Calculated properties

Q: What does GGA-PBEsol give for Fe3Ni (space group Immm) (at 2 GPa)?
A: The maximum first-shell bond length around iron is 2.876 Å and the dilatation ΔV/V is -0.991 %.